Computed values

formula	symmetry	theory	result
AgBSe2	Cm	r2SCAN+rVV10 shifted to the HSE06 gap	theoretical onset above band gap 0.01 eV; onset of direct absorption at 10 per μm 3.03 eV; direct absorption at 589 nm 4.3 per μm; efficiency of an ideal solar cell 0.5 μm thick by direct absorption 24.9 %
Ac2HfO2N2	I4/mmm	r2SCAN shifted to the HSE06 gap	theoretical onset above band gap 0.17 eV; onset of direct absorption at 10 per μm 4.39 eV; direct absorption at 589 nm 0.00 per μm; efficiency of an ideal solar cell 0.5 μm thick by direct absorption 14.4 %
LiAuF2	R-3m	r2SCAN shifted to the HSE06 gap with spin–orbit coupling	theoretical onset above band gap 1.16 eV; onset of direct absorption at 10 per μm 3.25 eV; direct absorption at 589 nm 0.00 per μm; efficiency of an ideal solar cell 0.5 μm thick by direct absorption 1.5 %
CaWON2	P1	r2SCAN shifted to the HSE06 gap	theoretical onset above band gap 0.20 eV; onset of direct absorption at 10 per μm 2.61 eV; direct absorption at 589 nm 4.9 per μm; efficiency of an ideal solar cell 0.5 μm thick by direct absorption 22.6 %
CuScSnSe2S	Cmcm	r2SCAN shifted to the HSE06 gap	theoretical onset above band gap 0.57 eV; onset of direct absorption at 10 per μm 2.50 eV; direct absorption at 589 nm 0.050 per μm; efficiency of an ideal solar cell 0.5 μm thick by direct absorption 13.1 %
Sr2Cu2ZrS5	C2/m	r2SCAN shifted to the HSE06 gap	theoretical onset above band gap 0.26 eV; onset of direct absorption at 10 per μm 2.58 eV; direct absorption at 589 nm 3.2 per μm; efficiency of an ideal solar cell 0.5 μm thick by direct absorption 22.5 %
Na2Cd2IrO6	C2/m	r2SCAN shifted to the HSE06 gap	theoretical onset above band gap 0.06 eV; onset of direct absorption at 10 per μm 1.83 eV; direct absorption at 589 nm 57 per μm; efficiency of an ideal solar cell 0.5 μm thick by direct absorption 28.8 %
CuOsBr6	C2/m	r2SCAN+rVV10 shifted to the HSE06 gap	theoretical onset above band gap 0.04 eV; onset of direct absorption at 10 per μm 1.70 eV; efficiency of an ideal solar cell 0.5 μm thick by direct absorption 28.0 %
Mo3Te2Se4	P3m1	r2SCAN+rVV10 shifted to the HSE06 gap	theoretical onset above band gap 0.63 eV; onset of direct absorption at 10 per μm 1.69 eV; direct absorption at 589 nm 25 per μm; efficiency of an ideal solar cell 0.5 μm thick by direct absorption 15.9 %